Calculated properties

When orthorhombic Hf₂NiSi₃ in Fmmm is calculated with r2SCAN meta-GGA, the unscreened Drude plasma energy is 2.62 eV, the minimum unscreened plasma energy over polarizations is 2.34 eV, the ħω of the lowest plasmon is 18.74 eV, the solar energy absorption of an opaque layer is 46 %, the light transmittance τv of a 10 nm layer is 20 % and the spectral width of the hyperbolic regime is 0.00 eV.
When an O-on-F substitution paired with interstitial F in fluorite calcium difluoride is calculated with r2SCAN meta-GGA (remark: O_F–F_i(+1) has rearranged away from the named sites), the transition level ε(+/0) measured from the VBM is 1.03 eV.
When orthorhombic BaGa₃Ni₂ in Cmcm is calculated with r2SCAN meta-GGA, the Ba 5p orbital occupancy per atom is 5.9, the mean energy of the filled barium 5p states measured from the Fermi level is -13.63 eV, the Ni 3d orbital occupancy per atom is 8.9, the mean energy of the filled nickel 3d states measured from the Fermi level is -1.94 eV, the Ga 4s orbital occupancy per atom is 1.2 and the mean energy of the filled gallium 4s states measured from the Fermi level is -6.72 eV.
We ran HSE06 hybrid DFT on trigonal Ga₃P₄Sb in P3m1 and found that its minimum optical phonon frequency ω_min at the Γ point (imaginary modes negative) is -29.78 cm^-1.
When tetragonal CsInSe₂ in I4̄m2 (on the lattice of CsInTe2) is calculated with WC, the minimum optical phonon frequency ω_min at the Γ point (imaginary modes negative) is 28.88 cm^-1.
We ran HSE06 hybrid DFT on the tetragonal N₄Sc₄Zr(101) surface in I4/m (11.4 Å film) and found that its electronic density of states near the Fermi level (within about 0.2 eV) is 0.258 states/eV per atom.
When trigonal Fe₂O₉PdSr₃ in P3̄m1 is calculated with r²SCAN+U (remark: has imaginary modes; without LO-TO splitting), the ω_max(Γ) is 640 cm^-1.
When La2Zn5Pb in Cmcm is calculated with r2SCAN meta-GGA, the calculated E_gap is 0.00 eV.